Formula, Symmetry, System, Theory, Remark, Result
tetragonal ordered CdS₀.₅Se₀.₂₅Te₀.₂₅, #82, -, DFT (LDA), -, directionally averaged hole effective mass (harmonic mean) 0.179 m_e; polycrystalline shear modulus in the Voigt-Reuss-Hill approximation 17.00 GPa; VRH Young's modulus 46.40 GPa; stiffness matrix element C11 70.32 GPa; stiffness matrix element C12 50.09 GPa
BeCd4SeTe4, R3m, -, DFT-r2SCAN, -, directionally averaged hole effective mass (harmonic mean) 0.276 m_e
CaIrO3-type sodium zinc fluoride, -, -, DFT-r2SCAN, doubtful, directionally averaged hole effective mass (harmonic mean) 3.064 m_e
trigonal ordered Ga₀.₇₅Al₀.₂₅Se₀.₅S₀.₅, #156, -, PBEsol+D3(BJ), -, directionally averaged hole effective mass (harmonic mean) 0.471 m_e
monoclinic In₂Mg₂CaN₄, #8, -, DFT (LDA), doubtful, directionally averaged hole effective mass (harmonic mean) 0.487 m_e
rhombohedral HfIn₂ZnO₆, #146, -, DFT-r2SCAN, -, directionally averaged hole effective mass (harmonic mean) 1.536 m_e
orthorhombic Ti₂PbSnO₆, #38, -, DFT-PBEsol, -, directionally averaged hole effective mass (harmonic mean) 0.453 m_e
ordered PbS₀.₅Se₀.₅, -, "atomically thin sheet, under an in-plane biaxial strain of +0.8%", DFT-PBEsol, doubtful, directionally averaged hole effective mass (harmonic mean) 0.173 m_e
rhombohedral InKCl₃, #146, -, DFT-r2SCAN, -, directionally averaged hole effective mass (harmonic mean) 1.425 m_e
triclinic CuPS₄, #2, -, r²SCAN+D4, -, directionally averaged hole effective mass (harmonic mean) 1.881 m_e
trigonal ordered Ga₀.₅Al₀.₅P, #156, "biaxial ε_∥ = -2%, (0001) plane", DFT-PBEsol, -, directionally averaged hole effective mass (harmonic mean) 0.327 m_e; E_strained − E_unstrained 10.54 meV atom⁻¹; average in-plane stress (σ_xx + σ_yy)/2 (tensile > 0) -4.167 GPa
SnSiS2Te2, P21, -, HSE06+D3(BJ), doubtful, directionally averaged hole effective mass (harmonic mean) 1.118 m_e